compound	symmetry	functional	result
LiAc2NpS5	Cmc21, no. 36	DFT-r2SCAN	cell volume V (36 atoms) 884.2 Å³
ZrNb4AlSn2	I4/mcm, no. 140	DFT-PBE	cell volume V (32 atoms) 613.4 Å³
Co7Si18	R-3m, no. 166	DFT-r2SCAN	cell volume V (hexagonal axes) 1012 Å³; number of formula units Z 3
W2Nb2Se7Te	P3m1	GFN1-xTB (tight binding)	cell volume V 220.0 Å³; number of atoms in the cell 12
BaCaZnS3	Cmcm, no. 63	DFT-PBEsol	cell volume V (Z = 4) 566.7 Å³; volume per atom 23.61 Å³
AuGaBi2	P4/mmm, no. 123	PET-OMAD-S (machine-learned potential)	cell volume V 95.39 Å³; number of atoms in the cell 4
CaMgZn4As4	P-3m1	DFT-r2SCAN	cell volume V (Z = 1) 199.2 Å³
Ti4In3B2	Pm, no. 6	DFT-r2SCAN	cell volume V 286.0 Å³; number of formula units Z 2
RbNaZnS2	C2/c, no. 15	SOGGA	cell volume V 495.4 Å³; number of formula units Z 4
Tl2VSCl5	I4mm, no. 107	DFT-HSE06	cell volume V 480.5 Å³; number of formula units Z 2
K2MgBr4	Cmmm, no. 65	r2SCAN+rVV10	cell volume V 505.0 Å³; number of formula units Z 2
MoBr3Cl	C2/m, no. 12	r2SCAN+U+rVV10	cell volume V (20 atoms) 558.8 Å³
RuSiP3O11	R-3c, no. 167	DFT-r2SCAN	cell volume V (hexagonal axes) 2337 Å³; number of formula units Z 12; volume per atom 12.17 Å³
Hg3Cd	Fm-3m, no. 225	DFT-r2SCAN	cell volume V (16 atoms) 400.3 Å³
PtS2	P-3m1	GFN1-xTB (tight binding)	cell volume V 48.21 Å³; number of atoms in the cell 3
Sr2CaAu	Pnma, no. 62	DFT-r2SCAN	cell volume V (Z = 4) 614.9 Å³; volume per atom 38.43 Å³
In3GaPSb3	Pm, no. 6	DFT-PBEsol	cell volume V 245.3 Å³; number of formula units Z 1; volume per atom 30.66 Å³
YRh3Al2	P6/mmm, no. 191	DFT-HSE06	cell volume V 99.59 Å³; number of formula units Z 1
VTeS	C2/m, no. 12	r2SCAN+rVV10	cell volume V (Z = 4) 261.5 Å³; volume per atom 21.79 Å³
Pd8Zn7	Immm	DFT-r2SCAN	cell volume V 420.0 Å³; number of formula units Z 2; volume per atom 14.00 Å³
CsIF6	R-3m	mBEEF	cell volume V (hexagonal axes, 24 atoms) 482.6 Å³
MoPtNi	Imm2, no. 44	DFT-PBEsol	cell volume V 80.82 Å³; number of formula units Z 2
RbAg2SbS4	P3221, no. 154	DFT-HSE06	cell volume V 657.1 Å³; number of formula units Z 3
Sc2ReC3	P63/mmc	DFT-r2SCAN	cell volume V 135.8 Å³; number of atoms in the cell 12
Fe3AlO6	Pc, no. 7	DFT-r2SCAN	cell volume V (Z = 4) 407.2 Å³
Sc3In3Ga2N8	P2/m, no. 10	DFT-r2SCAN	cell volume V 182.2 Å³; number of formula units Z 1
SrCoN	Cmcm, no. 63	r2SCAN+rVV10	cell volume V 630.4 Å³; number of atoms in the cell 36
Na2InH5	P4/mmm, no. 123	r2SCAN0	cell volume V (8 atoms) 117.3 Å³
Sr5CuF12	Amm2, no. 38	DFT-r2SCAN	cell volume V (36 atoms) 534.2 Å³
SiGe	P3m1, no. 156	PET-MAD-S 1.6 (machine-learned potential)	cell volume V 214.1 Å³; number of atoms in the cell 10
CaSnS2	P4/nmm, no. 129	MACE-MPA-0 (machine-learned potential)	cell volume V (8 atoms) 195.5 Å³
CaInCl6	Fm-3m, no. 225	DFT (LDA)	cell volume V (32 atoms) 1063 Å³